Simulation summary

r2SCAN and r2SCAN+rVV10 gives Ga2GeTe4 (space group I-4) a high-frequency relative permittivity of 11.5, a lattice contribution to the permittivity ε_latt of 4.59, a real part of the refractive index of 3.39, an optical anisotropy Δn of 0.341, a reflectance R (hν < Eg) of 0.297 and an αel of 42.8 Å³ per formula unit.